Computed values

## bismuth(III) telluride, nanosheet, two layers, parallel, Te over a deeper Te
LDA results
ionisation energy: 5.18 eV

## Sc2Se2Te, sheet
PBE results
remark: doubtful
ionisation energy: 5.47 eV

## zincblende mercuric selenide (space group F-43m), (110)-oriented surface, 17.4 Å film
LDA results
surface ionisation energy: 5.45 eV
measured: HgSe (F-43m): surface ionisation energy = 5.8 eV (photoelectric threshold)

## antifluorite dilithium selenide, (111)-oriented surface, 3.4 Å film
PBE0@PBE results
surface ionisation energy: 5.73 eV